DFT results

Compound & Theory & Energy from the start [eV] \\
\hline
Si: silicon with 2 Sb added and 1 Si removed, in charge state +1, structure 110f7d & r²SCAN & 0.07 \\